lanthanum tantalum sulfide (LaTaS4) (No. 141) | r2SCAN+rVV10 | hole effective mass in the ab plane 1.7 m_0 | c-axis hole mass m_h,c 1.4 m_0